DFT results

Mg2CrI6 (C2/m) / r2SCAN+U+rVV10 / electron effective mass m*: 2.30 m_e
Sc3Ni3Ga (Cmcm) / r2SCAN / V_zz(Ga): 11.3 ×10²¹ V/m² / gallium electric field gradient (EFG) asymmetry parameter: 0.49 / unsigned quadrupole coupling constant (QCC) of Ga: 46.6 MHz / highest nuclear quadrupole resonance frequency of gallium: 24.2 MHz